DFT results

[r2SCAN+rVV10] SrAuBi2 (space group Cmcm, #63): N_4d(EF) of Sr in states/(eV·Sr atom) = 0.21, N_5d(EF) of Au in states/(eV·Au atom) = 0.067, N_6s(EF) of Bi in states/(eV·Bi atom) = 0.033, N_6p(EF) of Bi in states/(eV·Bi atom) = 0.36
[DFT (r2SCAN)] Ni9Al2Sn (space group P4/mmm): N_3d(EF) of Ni in states/(eV·Ni atom) = 0.67, N_3p(EF) of Al in states/(eV·Al atom) = 0.13, N_5s(EF) of Sn in states/(eV·Sn atom) = 0.075, N_5p(EF) of Sn in states/(eV·Sn atom) = 0.16